Compound, Space group, System, Theory, Remark, Result
Ce2 Na3 S6 Ti1, C2/m, -, r2SCAN meta-GGA, -, electron density of states mass 4.7 m_e; effective density of conduction states at 300 K 2.5e+20 per cm³; distance to the next conduction band of its spin 0.03 eV; hole density of states mass 27 m_e; effective density of valence states at 300 K 3.5e+21 per cm³; distance to the next valence band of its spin 0.02 eV
Cu3Au-type Pt3Sn, -, -, DFT (PBEsol), -, density 18.18 g/cm³; states at Fermi level 0.32 per eV per atom
Co2 Ni8 Pd1, C2/m, -, r2SCAN meta-GGA, -, log moment slope with log volume 0.56; hydrostatic bulk modulus 216 GPa
LaCu3Zn2, P6/mmm, -, r2SCAN meta-GGA, -, states at the Fermi level 0.52 per eV per atom
Al5 Cu7 Ti1, Imm2, -, r2SCAN meta-GGA, -, interband ε2 (0.5 eV) 99; interband ε2 (0.75 eV) 56; interband ε2 (1 eV) 36; interband ε2 (1.25 eV) 30; interband ε2 (1.5 eV) 28; interband ε2 (2 eV) 22
Mg5 O6 Zn1, C2/m, -, r2SCAN with HSE06 band edges, only lower bounds, p type limit above valence band 0.15 eV; n type limit below conduction band 1.36 eV
MgVI4, R-3m, "Li substituting for Mg, 1 in 4", rVV10, -, substitution energy 0.51 eV
Cl3 Cr1 F1 Rb2, Immm, -, r2SCAN+U+rVV10, -, "electrons per atom (filled shells, Rb 4p) 6.0; band centre from the valence band top (filled shells, Rb 4p) -11.28 eV; electrons per atom (filled shells, Cr 3d) 4.4; band centre from the valence band top (filled shells, Cr 3d) -2.32 eV; electrons per atom (filled shells, Cl 3p) 5.7; band centre from the valence band top (filled shells, Cl 3p) -3.92 eV"